## (110)-oriented Ti2CoIn surface in No. 12, 9.0 Å thick film
HSE06 results
remark: doubtful: it includes the strain energy of another functional's geometry
specific surface energy: 1.7 J/m²

## ZrRhCu in Pnma, (101) surface
r2SCAN results
specific surface energy: 1.8 J/m²

## (010)-oriented Ag2PdF4 surface in No. 14, 13.1 Å thick film
HSE06 results
remark: doubtful: it includes the strain energy of another functional's geometry
specific surface energy: 0.2 J/m²

## (101)-oriented LiMg4Cd2Ga surface in No. 140
r2SCAN results
specific surface energy: 0.7 J/m²

## (10-1)-oriented BaPd2Se4 surface in No. 11
r2SCAN results
specific surface energy: 0.6 J/m²

## (40-5)-oriented scandium(III) sulfide surface in No. 12
r2SCAN results
specific surface energy: 0.5 J/m²

## (110)-oriented half-Heusler NaCdAs surface, 13.8 Å thick film
SCAN+rVV10 results
remark: doubtful: it includes the strain energy of another functional's geometry
specific surface energy: 0.5 J/m²

## (001)-oriented Ca5Cu6O12 surface in No. 13, terminated by a half-occupied layer of Cu, with O and Ca beneath
r2SCAN results
specific surface energy: 1.3 J/m²

## (001)-oriented Hg3BeTe4 surface in No. 121
r²SCAN+rVV10 results
specific surface energy: 0.3 J/m²

## (11-23)-oriented RhIrSe3 surface in No. 161
r²SCAN+rVV10 results
remark: may be polar
specific surface energy: 1.3 J/m²

## (110)-oriented rock-salt lead telluride surface
r²SCAN+rVV10 results
specific surface energy: 0.4 J/m²

## (001)-oriented MgCoNi surface in No. 74
r2SCAN results
specific surface energy: 1.9 J/m²